Calculated properties

[WC] LiAlC in F-43m, cubic: volume per atom = 9.9 Å³ per atom